Q: What does vdW-DF-cx give for AlPd2 [#62]?
A: The cell volume (12 atoms) is 170.9 Å³.

Q: What does DFT-r2SCAN give for X1-Pr2SiO5?
A: The cell volume is 453.4 Å³ and the number of atoms in the cell is 32.

Task: estimate the PET-OMat-S (machine-learned potential) result for cubic perovskite PbCsBr3.
Answer: cell volume (5 atoms) 216.7 Å³

Q: What does SevenNet-0 (machine-learned potential) give for CuAu2Co [#12]?
A: The cell volume (Z = 2) is 121.7 Å³.

Task: estimate the DFT-r2SCAN result for Ti6IrGe [Pm-3].
Answer: cell volume 126.4 Å³ and number of atoms in the cell 8

Q: What does DFT-r2SCAN give for rock-salt BaS [Fm-3m]?
A: The cell volume (Z = 4) is 267.2 Å³.

Q: What does SOGGA give for In2S [#166]?
A: The cell volume (hexagonal axes, 18 atoms) is 424.8 Å³ and the volume per atom is 23.60 Å³.

Task: estimate the revTPSS result for GaMo2C MAX phase.
Answer: cell volume 104.5 Å³ and number of atoms in the cell 8

Q: What does r2SCAN-L give for Al9CuRh2 [#164]?
A: The cell volume is 172.7 Å³, the number of formula units Z is 1 and the volume per atom is 14.39 Å³.

Task: estimate the DFT-HSE06 result for Cu2AgNi [#119].
Answer: cell volume (Z = 2) 103.8 Å³

Task: estimate the SevenNet-0 (machine-learned potential) result for LuYCe2O6 [#156].
Answer: cell volume (Z = 1) 144.0 Å³

Q: What does DFT-r2SCAN give for Pd3Y3Si2Ge [#189]?
A: The cell volume (Z = 1) is 169.4 Å³ and the volume per atom is 18.83 Å³.

Task: estimate the MACE-MPA-0 (machine-learned potential) result for NiRuSi4 [#123] (remark: doubtful: it relaxed to a cell whose proportions differ from the given one's by over 8%).
Answer: cell volume (Z = 1) 86.15 Å³ and volume per atom 14.36 Å³

Task: estimate the DFT-PBEsol result for In2La [#74].
Answer: cell volume 327.3 Å³ and number of formula units Z 4

Q: What does r2SCAN+rVV10 give for C10H10Br4MnN2 [C2/c]?
A: The cell volume (Z = 4) is 1325 Å³.

Q: What does DFT-PBEsol give for Sn5In [#65] (remark: doubtful: it relaxed to a cell whose proportions differ from the given one's by over 8%)?
A: The cell volume (Z = 2) is 315.1 Å³.